DFT results

When tetragonal ordered CuIn<sub>0.5</sub>Ga<sub>0.5</sub>S<sub>2</sub> (I-4) is calculated with PBEsol, the conventional cell volume is 311.1 Å³ and the number of atoms in the cell is 16.
We ran r²SCAN+rVV10 on orthorhombic Sn<sub>4</sub>Pd<sub>2</sub>Sr (Cmcm) and found that its conventional cell volume (28 atoms) is 651.3 Å³ and its volume per atom is 23.26 Å³.
We ran PET-OMat-S (machine-learned potential) on hexagonal LuHf (P-6m2) and found that its conventional cell volume (Z = 1) is 50.42 Å³ and its volume per atom is 25.21 Å³.
When orthorhombic InBSb<sub>2</sub> (Pmm2) is calculated with PBEsol, the conventional cell volume is 89.66 Å³ and the number of formula units Z is 1.
When Heusler AlRu<sub>2</sub>Ta is calculated with BEEF-vdW, the conventional cell volume is 237.5 Å³ and the number of atoms in the cell is 16.
When orthorhombic Lu<sub>3</sub>O<sub>4</sub>Cl (Cmcm) is calculated with PBE, the conventional cell volume is 475.2 Å³ and the number of atoms in the cell is 32.
When As4Se3SCl4 (Cm) is calculated with rVV10, the conventional cell volume (24 atoms) is 595.6 Å³.
We ran PET-OMat-S (machine-learned potential) on chi-Co<sub>3</sub>W and found that its conventional cell volume is 92.19 Å³ and its number of formula units Z is 2.
We ran r²SCAN+rVV10 on tetragonal SnY<sub>2</sub>Te (P4/mmm) and found that its conventional cell volume is 117.8 Å³ and its number of atoms in the cell is 4.
We ran r²SCAN on CaNd5Mg3 (P63/mcm) and found that its conventional cell volume (Z = 2) is 581.0 Å³.
We ran PET-MAD-S 1.6 (machine-learned potential) on trigonal ordered W<sub>0.5</sub>Mo<sub>0.5</sub>N (P3m1) and found that its conventional cell volume is 47.37 Å³ and its number of atoms in the cell is 4.
We ran PBEsol on rhombohedral GaIn<sub>4</sub>P<sub>5</sub> (R-3m) and found that its conventional cell volume (hexagonal axes) is 586.2 Å³ and its number of formula units Z is 3.
We ran PBEsol on monoclinic SnSi<sub>2</sub>O<sub>6</sub> (C2) and found that its conventional cell volume (Z = 2) is 254.2 Å³ and its volume per atom is 14.12 Å³.
We ran MACE-MPA-0 (machine-learned potential) on WPt7 (I4/mmm) and found that its conventional cell volume (16 atoms) is 250.4 Å³.
When tetragonal PdSe (palladium monoselenide) (P4<sub>2</sub>/mmc) is calculated with r²SCAN+rVV10, the conventional cell volume is 86.31 Å³, the number of atoms in the cell is 4 and the volume per atom is 21.58 Å³.
When rhombohedral Mo<sub>2</sub>NbTiO<sub>6</sub> (R3) is calculated with SevenNet-l3i5 (machine-learned potential) (remark: doubtful: it relaxed to a cell whose proportions differ from the given one's by over 8%), the conventional cell volume (hexagonal axes, Z = 3) is 357.3 Å³.
When trigonal Lu<sub>2</sub>Cs<sub>3</sub>Br<sub>9</sub> (P-3m1) is calculated with r²SCAN+rVV10, the conventional cell volume is 492.4 Å³ and the number of atoms in the cell is 14.
When rhombohedral NiV<sub>3</sub>Hf<sub>2</sub> (R-3m) is calculated with PBEsol, the conventional cell volume (hexagonal axes, 18 atoms) is 272.7 Å³ and the volume per atom is 15.15 Å³.
We ran HSE06 on rhombohedral MgSi<sub>2</sub>C<sub>2</sub> (R-3m) and found that its conventional cell volume (hexagonal axes) is 168.2 Å³ and its number of formula units Z is 3.
When Fe6SnGe (P4/mmm) is calculated with MACE-MPA-0 (machine-learned potential), the conventional cell volume is 104.1 Å³ and the number of formula units Z is 1.
We ran AM05 on rocksalt tantalum monocarbide and found that its conventional cell volume is 87.23 Å³ and its number of formula units Z is 4.
We ran rev-vdW-DF2 on orthorhombic Al<sub>3</sub>B<sub>5</sub>P<sub>8</sub> (Pmm2) and found that its conventional cell volume is 295.4 Å³ and its number of formula units Z is 1.
When BiSbTe3 (P21/m) is calculated with optB88-vdW, the conventional cell volume is 377.9 Å³ and the number of atoms in the cell is 10.
We ran PBEsol on cubic PtSi<sub>2</sub> (Fm-3m) and found that its conventional cell volume is 190.9 Å³ and its number of formula units Z is 4.